Computed values

Formula, Symmetry, Case, Method, Energy in PBEsol above the mixture of its competing phases [meV per atom]
Sc6Co8Ir8Si7, Fm-3m, compare: mixture, PBEsol against the same mixture relaxed again, 20